Computed values

crystal; symmetry; method; result
monoclinic Sc4In3N7; C2/m, No. 12; r²SCAN; "volume of the unit cell 333.7 Å³; number of formula units Z 2"
Mg2GdAg; I4/mmm; PBEsol; "unit cell volume 170.8 Å³; number of atoms in the cell 8"
monoclinic PtPd4CoSi3; Pm, No. 6; PBEsol; "cell volume V 122.5 Å³; number of atoms in the cell 9; volume per atom 13.61 Å³"
trigonal Ag7Au3Sn; P3m1, No. 156; r²SCAN; "cell volume 206.9 Å³; number of atoms in the cell 11"